Simulation summary

| Formula | Symmetry | Method | B0 [GPa] |
|---|---|---|---|
| orthorhombic As1 Fe1 O4 | Imma, orthorhombic | r2SCAN+U | 95 |
| monoclinic Bi5 O2 S5 | C2/m, monoclinic | DFT (r2SCAN) | 45 |